DFT results

Task: estimate the Boltzmann transport at a constant relaxation time (r²SCAN's bands fitted to HSE06's, with spin-orbit coupling) result for chalcopyrite CuBS2 (temperature: 300, bands: hse06, doping: 19).
Answer: S (n_e = 10¹⁹ cm⁻³, T = 300 K, constant τ) -192 μV/K, m*_cond (10¹⁹ electrons/cm³, 300 K) 0.42 m_e, electron Fermi-surface complexity factor (carrier density 10¹⁹ cm⁻³, T = 300 K) 1.0, n-type PF_max (300 K, τ = 10 fs) 2.7 μW/(cm K²), n-type PF_max (best axis, 300 K, τ = 10 fs) 3.0 μW/(cm K²) and n-type power factor anisotropy at room temperature (best-axis peak over worst-axis value at the same doping) 1.4